DFT results

Al in Fm-3m, diffusion of Al-site Pt via Al vacancies, fcc; r2SCAN; Em (3D): 1.16 eV; energy of the highest saddle point for an impurity jump: 1.16 eV; diffusion activation energy Q: 1.79 eV; vacancy formation energy E_f: 0.79 eV; dopant–vacancy binding energy (positive for a bound pair): 0.16 eV
Sc3PdGa in Cmcm; r2SCAN; free-carrier plasma frequency: 3.13 eV; root-mean-square Fermi velocity: 3.64 ×10⁵ m/s; product of electrical resistivity ρ and carrier mean free path λ: 20.2 ×10⁻¹⁶ Ω m²; lowest Drude plasma frequency: 1.11 eV; maximum plasma frequency: 3.79 eV; resistivity–mean free path product along the best axis: 14.1 ×10⁻¹⁶ Ω m²
BaSeS in Cc; PBEsol; density ρ: 4.561 g/cc; ⟨dNN⟩: 2.575 Å; a-axis lattice constant: 9.307 Å; lattice parameter b: 4.794 Å; unit cell dimension c: 9.128 Å; angle between the a and c axes of the conventional cell: 117.4 degrees
CrPt8Cu2 in C2/m; r2SCAN; calculated band gap Eg: 0.00 eV